DFT results

| formula | space group | theory | slope of ω(P) for the highest-energy phonon [cm-1/GPa] | Grueneisen coefficient of the highest-lying vibrational mode | smallest Gruneisen parameter of phonon modes at 50 cm-1 and above | B0 [GPa] |
|---|---|---|---|---|---|---|
| RbSnIO6 | #182 | r²SCAN | 6.7 | 0.39 | -0.4 | 40 |
| Ni2Zn3Si | #227 | r²SCAN | 5.0 | 1.67 | 0.77 | 152 |
| Heusler Ru2HfSn | Fm-3m | r²SCAN | 2.0 | 1.91 | 1.9 | 217 |
| 1T-PtSe2 | - | r2SCAN+rVV10 | -1.8 | -0.17 | -0.18 | 21 |
| GaAlN2 | P3m1 | r²SCAN | 4.3 | 1.23 | -0.2 | 205 |
| La4N2Se2S | #12 | r²SCAN | 3.0 | 0.30 | 0.06 | 57 |